Simulation summary

| Crystal | Space group | Case | Method | Mean atomic volume [Å3/atom] |
|---|---|---|---|---|
| ZrNi2P2 | I4/mmm | -1% biaxial strain in the (100) plane | r²SCAN | 12.7 |